compound; space group; theory; result
In₈AuY₂; P4/mmm, tetragonal; r²SCAN; "mean Bader charge (Y) 1.48 e; mean Bader charge (Au) -1.09 e; mean Bader charge (In) -0.23 e"
BBO (BaB₂O₄); R3c, rhombohedral; r²SCAN; "mean Bader charge (Ba) 1.68 e; mean Bader charge (B) 2.41 e; mean Bader charge (O) -1.62 e"